Ag-Ni-Cu compound AgNiCu2 (space group Pmm2, No. 25) | r2SCAN | volume of the unit cell (Z = 1): 50.54 Å³
Nb3As4 (space group Cm) | r2SCAN+rVV10 | unit cell volume (Z = 2): 259.7 Å³ | volume per atom: 18.55 Å³
Cs2ZrF6 (space group P-3m1) | PBEsol | volume of the conventional unit cell: 173.3 Å³ | number of atoms in the cell: 9
gadolinium copper oxide GdCu3O3 (space group P2/c, No. 13) | r2SCAN+rVV10 | unit-cell volume: 192.8 Å³ | number of formula units Z: 2 | volume per atom: 13.77 Å³
niobium aluminum gallium germanide Nb8AlGaGe2 (space group P422, No. 89) | HSE12s | unit cell volume: 202.4 Å³ | number of formula units Z: 1 | volume per atom: 16.87 Å³
Rb2Te5 (space group C2/m) | r2SCAN+rVV10 | unit-cell volume (Z = 2): 544.0 Å³
V-Ru-Ir compound VRu2Ir5 (space group Cmmm, No. 65) | PBE | volume of the unit cell (Z = 2): 226.2 Å³
half-Heusler AlGeLi | SCAN | unit cell volume (Z = 4): 213.4 Å³
calcium tungsten oxide CaWO4 (space group I41/a, No. 88) | vdW-DF2 | unit cell volume (24 atoms): 334.3 Å³
AuC4N4Ni (space group Cmcm, No. 63) | r2SCAN+rVV10 | unit cell volume (40 atoms): 651.2 Å³
Pd5Pt2 (space group C2/m) | PBEsol | unit cell volume (Z = 2): 205.1 Å³
CuPt-ordered Ga2SbAs (space group R3m) | PET-MAD-S 1.6 (machine-learned potential) | volume of the conventional unit cell (hexagonal axes): 313.0 Å³ | number of atoms in the cell: 12
thallium silver indium chloride TlAgInCl6 (space group C2, No. 5) | r2SCAN+rVV10 | unit cell volume (Z = 2): 512.3 Å³
rubidium thallium bromide Rb3TlBr4 (space group I4/mmm, No. 139) | r2SCAN+rVV10 | volume of the conventional unit cell (Z = 2): 622.9 Å³
SnGe2Si3N8 (space group Pm) | PBE+D3(BJ) | unit cell volume: 168.4 Å³ | number of atoms in the cell: 14
Ta-Al compound TaAl (space group R-3m, No. 166) | EAM (force field) (remark: doubtful: it relaxed to a cell whose proportions differ from the given one's by over 8%) | unit cell volume (hexagonal axes, Z = 3): 105.4 Å³
titanium carbide Ti2C (space group P-3m1, No. 164) | HSE06 | cell volume: 39.29 Å³ | number of formula units Z: 1 | volume per atom: 13.10 Å³
thallium gold tantalum telluride Tl2AuTaTe4 (space group I-42m, No. 121) | r2SCAN+rVV10 | volume of the unit cell: 497.0 Å³ | number of formula units Z: 2 | volume per atom: 31.06 Å³
lanthanum lutetium tantalum sulfide LaLuTa2S8 (space group Cm, No. 8) | PET-OMat-S (machine-learned potential) | unit-cell volume (Z = 2): 573.3 Å³
calcium cadmium oxide Ca3CdO4 (space group Cmmm, No. 65) | r2SCAN | cell volume V (16 atoms): 216.6 Å³ | volume per atom: 13.54 Å³
Mn-Co-Pd compound MnCoPd2 (space group Fm-3m, No. 225) | r2SCAN | cell volume (16 atoms): 229.0 Å³ | volume per atom: 14.31 Å³
hafnium chromium nitride HfCrN2 (space group P-6m2, No. 187) | PBE | unit-cell volume (4 atoms): 40.41 Å³
Mg-Y-Pd compound Mg2YPd2 (space group I4/mmm, No. 139) | r2SCAN | unit cell volume (10 atoms): 201.1 Å³ | volume per atom: 20.11 Å³
Hf8FeZn2 (space group C2/m) | r2SCAN | unit-cell volume: 430.5 Å³ | number of atoms in the cell: 22 | volume per atom: 19.57 Å³
Tc-Ru compound Tc3Ru (space group P63/mmc, No. 194) | r2SCAN | volume of the conventional unit cell (Z = 2): 112.1 Å³
C12F9Hf8Zr8 (space group P-3m1, No. 164) | PBEsol | volume of the unit cell (Z = 1): 469.5 Å³ | volume per atom: 12.69 Å³
Mg2S2Te3Zn3 (space group R3m, No. 160) | MACE-MPA-0 (machine-learned potential) | unit cell volume (hexagonal axes): 822.7 Å³ | number of formula units Z: 3
ordered ZnSe0.5Te0.5 (space group R3m, No. 160) | r2SCAN | unit cell volume (hexagonal axes, 12 atoms): 304.6 Å³
yttrium scandium indium phosphide YSc2InP (space group P4/mmm, No. 123) | MS-B86bl | cell volume V: 127.8 Å³ | number of formula units Z: 1
CLaSi2V2 (space group P4/mmm, No. 123) | MACE-MPA-0 (machine-learned potential) | conventional cell volume (Z = 1): 93.48 Å³
Bi4Cl3NbO7 (space group Pc, No. 7) | r2SCAN+rVV10 | volume of the unit cell: 501.3 Å³ | number of formula units Z: 2
Ga2PSb (space group Pmc21, No. 26) | HSE06 | conventional cell volume: 194.1 Å³ | number of formula units Z: 2 | volume per atom: 24.27 Å³